First-principles data

ZrNbCB (P4/mmm, No. 123) | DFT (r2SCAN) | volume of the unit cell (Z = 1): 50.63 Å³ | volume per atom: 12.66 Å³
Sn₃PbSe₂Te₂ (Fmm2, No. 42) | DFT-PBEsol | unit cell volume: 953.1 Å³ | number of formula units Z: 4 | volume per atom: 29.79 Å³
Zn₂GeS₄ (I4̄, No. 82) | DFT (r2SCAN) | unit-cell volume (Z = 2): 289.2 Å³
Mo2InGaO6 (Pm) | DFT (r2SCAN) | unit-cell volume (10 atoms): 129.3 Å³
Hf₃ZrAu₄Al₄ (Imm2, No. 44) | r2SCAN+D3(BJ) | unit cell volume: 428.2 Å³ | number of formula units Z: 2 | volume per atom: 17.84 Å³
Hg7Tl2 (P-31m) | r2SCAN+rVV10 | volume of the unit cell: 234.1 Å³ | number of formula units Z: 1 | volume per atom: 26.01 Å³
Cs₂KCu₃As₂ (R3̄m, No. 166) | PET-OMat-S (machine-learned potential) | volume of the unit cell (hexagonal axes, Z = 3): 724.9 Å³ | volume per atom: 30.20 Å³
Mo₃CrN₄ (P6̄m2, No. 187) | DFT-PBE (remark: doubtful) | conventional cell volume (Z = 1): 76.85 Å³
SnSeS (P2/m, No. 10) | SCAN+rVV10 | cell volume: 151.2 Å³ | number of formula units Z: 2 | volume per atom: 25.20 Å³
La2CuGa3Al4 (P-4m2) | DFT (r2SCAN) | unit-cell volume: 198.6 Å³ | number of formula units Z: 1
AlB2-type zirconium diboride | PET-MAD-S 1.6 (machine-learned potential) | unit cell volume (3 atoms): 30.81 Å³
Rb₄BaAs₂ (Pnma, No. 62) | r2SCAN+rVV10 | cell volume V: 1208 Å³ | number of formula units Z: 4